Simulation summary

At the DFT (PBEsol) level, Ta₂Al₃ intermetallic in Fdd2 shows a conventional cell volume of 635.9 Å³, a number of atoms in the cell of 40 and a volume per atom of 15.90 Å³.

According to r²SCAN+D3(BJ)-ATM, the molybdenum vanadium carbide MoVC₂ in P3̄m1 has a volume of the conventional unit cell (4 atoms) of 39.36 Å³.

According to DFT (PBEsol), the tungsten niobium carbide W₂NbC₃ in Cm has a unit-cell volume of 255.2 Å³ and a number of atoms in the cell of 24.

At the DFT (r2SCAN) level, hercynite (Al₂FeO₄) shows a volume of the unit cell of 537.6 Å³ and a number of formula units Z of 8.

According to vdW-DF2, 1T-VSe₂ in P3̄m1 has a cell volume (3 atoms) of 70.23 Å³.

At the PET-OMat-S (machine-learned potential) level, CaPbSn2O6 in P4/mmm shows a cell volume V of 137.5 Å³, a number of formula units Z of 1 and a volume per atom of 13.75 Å³.

At the DFT (PBE) level, ordered GaP₀.₄As₀.₆ in R3m shows a unit cell volume (hexagonal axes, 30 atoms) of 676.2 Å³ and a volume per atom of 22.54 Å³.

According to DFT (r2SCAN), the chromium nickel carbide CrNiC in Pmm2 has a cell volume V (Z = 6) of 163.1 Å³ and a volume per atom of 9.060 Å³.

At the r²SCAN+rVV10 level, the tin oxide Sn₃O₄ in P2₁/c shows a unit cell volume of 226.0 Å³, a number of formula units Z of 2 and a volume per atom of 16.14 Å³.

According to DFT (r2SCAN), α-W₂PrLiO₈ has a unit cell volume (Z = 2) of 316.1 Å³ and a volume per atom of 13.17 Å³.

At the TPSS level, CsCl-type CsBr shows a volume of the unit cell of 84.18 Å³, a number of formula units Z of 1 and a volume per atom of 42.09 Å³.

At the r²SCAN+rVV10 level, MgV2Ga4 in I4/mmm shows a unit cell volume of 213.6 Å³ and a number of atoms in the cell of 14.

According to DFT (r2SCAN), the potassium thallium bromide K₂TlBr₃ in Immm has a cell volume of 438.2 Å³ and a number of atoms in the cell of 12.

According to GFN1-xTB (tight binding), Nb in Im3̄m has a volume of the conventional unit cell of 38.15 Å³, a number of atoms in the cell of 2 and a volume per atom of 19.08 Å³.

At the DFT (r2SCAN) level, Au6Sn2Sb in C2/m shows a unit-cell volume of 370.8 Å³, a number of formula units Z of 2 and a volume per atom of 20.60 Å³.

At the hybrid DFT (HSE06) level, BaSrRh₆Zn₄ intermetallic in P6/mmm shows a conventional cell volume of 214.2 Å³ and a number of atoms in the cell of 12.